Calculated properties

With r²SCAN, we obtain for Na2Cu5Si4O14 [P-1] a unit cell volume (25 atoms) of 299.5 Å³.

Calculations on ZrCr2N3 [P-3m1] with PET-OMat-S (machine-learned potential) yield a unit cell volume of 59.63 Å³ and a number of formula units Z of 1.

Calculations on Ta2HfW5 [P-4m2] with HSE06 yield a unit cell volume of 134.6 Å³ and a number of atoms in the cell of 8.

With r²SCAN, we obtain for TaCuGa2 [I4/mmm, tetragonal] a unit cell volume (8 atoms) of 120.6 Å³.

With MACE-MPA-0 (machine-learned potential), we obtain for CdSnN2 [R-3m] a unit cell volume (hexagonal axes) of 156.9 Å³, a number of formula units Z of 3 and a volume per atom of 13.07 Å³.

With PET-MAD-S 1.6 (machine-learned potential), we obtain for InAl3SbAs3 [P3m1] a unit cell volume of 206.7 Å³ and a number of formula units Z of 1.

With PBE, we obtain for ReGa3 [P4_2/mnm, tetragonal] a unit cell volume of 303.4 Å³ and a number of atoms in the cell of 16.

Calculations on Ag5Cl3Br2 [Immm, orthorhombic] with PBEsol yield a unit cell volume of 426.3 Å³ and a number of formula units Z of 2.

Calculations on Cu3FeRh4O9 [P-6m2, hexagonal] with r2SCAN+U yield a unit cell volume of 196.7 Å³ and a number of formula units Z of 1.

Calculations on MgZrAu2Si2 [P-6m2, hexagonal] with MACE-MPA-0 (machine-learned potential) yield a unit cell volume of 105.6 Å³ and a number of formula units Z of 1.

With r²SCAN, we obtain for LuHfPt2Pb [P4_2/mnm, tetragonal] a unit cell volume of 406.8 Å³, a number of formula units Z of 4 and a volume per atom of 20.34 Å³.

With SOGGA, we obtain for Li6PO5Br [F-43m, cubic] a unit cell volume of 563.1 Å³ and a number of atoms in the cell of 52.

With r²SCAN, we obtain for Ba2SrWO6 [Fm-3m, cubic] a unit cell volume of 638.5 Å³ and a number of atoms in the cell of 40.

Calculations on Cu2MgO4 [C2/c, monoclinic] with LDA yield a unit cell volume (Z = 4) of 300.2 Å³.

With PET-MAD-S 1.6 (machine-learned potential), we obtain for ordered Sc0.5In0.25Ga0.25N [P2/m, monoclinic] a unit cell volume (8 atoms) of 89.09 Å³.

Calculations on Ca2SnS4 [Cm, monoclinic] with r2SCAN+rVV10 yield a unit cell volume of 335.6 Å³, a number of formula units Z of 2 and a volume per atom of 23.97 Å³.

Calculations on AuTeCl7 [P-1] with r2SCAN+D4 yield a unit cell volume (18 atoms) of 516.6 Å³.

Calculations on LiSr4B3N6 [Im-3m, cubic] with optB88-vdW yield a unit cell volume of 415.9 Å³ and a number of formula units Z of 2.

Calculations on Ti2Rh8ZnIn3Ga2 [I4/mmm, tetragonal] with PBEsol yield a unit cell volume (32 atoms) of 468.5 Å³ and a volume per atom of 14.64 Å³.

With r2SCAN+rVV10, we obtain for CsK2Ag3As2 [R-3m] a unit cell volume (hexagonal axes, Z = 3) of 675.8 Å³.

Calculations on Fr2NiH4 [I4/mmm, tetragonal] with r²SCAN yield a unit cell volume (14 atoms) of 340.7 Å³.

With LDA, we obtain for W3MoO12 [Cm] a unit cell volume of 435.9 Å³, a number of atoms in the cell of 32 and a volume per atom of 13.62 Å³.

Calculations on Cr2Cu3Ge [P6_3/mmc, hexagonal] with PBEsol (remark: not the ground state) yield a unit cell volume (12 atoms) of 156.5 Å³.

Calculations on Hg3As4O12I2 [P-1] with r2SCAN+rVV10 yield a unit cell volume of 331.2 Å³, a number of atoms in the cell of 21 and a volume per atom of 15.77 Å³.

With r²SCAN, we obtain for Au3In3S3Te2Se [Cm, monoclinic] (remark: doubtful: this method may have relaxed the cell to another structure than the given one) a unit cell volume of 694.0 Å³ and a number of formula units Z of 2.

With PBE, we obtain for Sr2SnSe5 [P2_12_12, orthorhombic] a unit cell volume (64 atoms) of 1797 Å³.

With PET-OMat-S (machine-learned potential), we obtain for PbSnTe2 [R3m, rhombohedral] a unit cell volume (hexagonal axes, Z = 3) of 429.7 Å³.

With HSE06, we obtain for Na3Ca3NbO7 [R3, rhombohedral] a unit cell volume (hexagonal axes, 42 atoms) of 539.3 Å³ and a volume per atom of 12.84 Å³.

With r²SCAN, we obtain for FrCsTeCl6 [F-43m] a unit cell volume (Z = 4) of 1197 Å³.

With r²SCAN, we obtain for YMgTl [P-62m, hexagonal] a unit cell volume (9 atoms) of 227.4 Å³.

With PET-OMat-S (machine-learned potential), we obtain for Ti2CoIrGe2 [Pmc2_1, orthorhombic] a unit cell volume of 176.3 Å³, a number of atoms in the cell of 12 and a volume per atom of 14.69 Å³.

Calculations on Y4P3 [Cmmm] with r2SCAN+rVV10 yield a unit cell volume (Z = 2) of 351.1 Å³.